Computed values

BaCaMnO4 (space group Fmm2) by PET-OMat-S (machine-learned potential) -> unit cell volume (28 atoms) 391.1 Å³
RuGaAl (space group P4/nmm) by DFT (r2SCAN) -> unit cell volume (6 atoms) 83.04 Å³
β-HgS (space group F-43m) by vdW-DF-C09 -> unit cell volume (Z = 4) 206.6 Å³
Ti3AlC (space group Pm-3m) by DFT (r2SCAN) -> unit cell volume 72.35 Å³, number of formula units Z 1
Nb12Al2GaSn (space group Fm-3) by PET-MAD-S 1.6 (machine-learned potential) -> unit cell volume 1141 Å³, number of formula units Z 4
RbErCdBr6 (space group P-31c) by r2SCAN+rVV10 -> unit cell volume (18 atoms) 647.3 Å³
WTi4C5 (space group R-3m) by GFN1-xTB (tight binding) -> unit cell volume (hexagonal axes) 285.9 Å³, number of formula units Z 3, volume per atom 9.531 Å³
elpasolite Rb2KGaF6 (space group Fm-3m) by DFT (PBE) -> unit cell volume 720.4 Å³, number of formula units Z 4
SnWO5 (space group I4mm) by r2SCAN+rVV10 -> unit cell volume 259.5 Å³, number of atoms in the cell 14
MgPd3Zn2 (space group P4/mmm) by DFT (r2SCAN) -> unit cell volume 87.06 Å³, number of atoms in the cell 6, volume per atom 14.51 Å³
CoIn6 (space group P4/mmm) by PET-OMat-S (machine-learned potential) -> unit cell volume 167.9 Å³, number of atoms in the cell 7
Hg2OBr (space group C2/c) by r2SCAN+D4 -> unit cell volume (Z = 8) 802.9 Å³
NbI5 (space group I4) by r2SCAN+rVV10 -> unit cell volume (12 atoms) 498.0 Å³
YSc3GeBiTe2 (space group Pm) by PET-MAD-S 1.6 (machine-learned potential) -> unit cell volume 208.8 Å³, number of atoms in the cell 8, volume per atom 26.10 Å³
L12 TiIr3 (space group Pm-3m) by DFT (PBEsol) -> unit cell volume (4 atoms) 56.38 Å³
Ba2B10O17 (space group P-1) by r2SCAN+D4 -> unit cell volume 613.1 Å³, number of atoms in the cell 58, volume per atom 10.57 Å³
AuSe (space group C2/m) by r2SCAN+rVV10 -> unit cell volume (Z = 4) 187.4 Å³
Sb2Te3 (space group Pnma) by PET-OMAD-S+D3(BJ) (machine-learned potential) -> unit cell volume 586.9 Å³, number of formula units Z 4
PbZn2I6 (space group R3m) by PBE+D3(BJ) -> unit cell volume (hexagonal axes, Z = 3) 926.0 Å³
Ca7Ni2Si (space group R-3m) by DFT (r2SCAN) -> unit cell volume (hexagonal axes, 30 atoms) 987.3 Å³
Fe(OH)Br (space group C2/m) by r2SCAN+rVV10 -> unit cell volume 230.9 Å³, number of atoms in the cell 16, volume per atom 14.43 Å³
SbPO4 (space group Fddd) by DFT (r2SCAN) -> unit cell volume (Z = 16) 1897 Å³
SrBiMn2ScO3 (space group I4mm) by DFT (r2SCAN) -> unit cell volume 270.1 Å³, number of atoms in the cell 16, volume per atom 16.88 Å³
RbPbBr3 (space group R-3c) by r2SCAN+SOC -> unit cell volume (hexagonal axes, Z = 6) 1180 Å³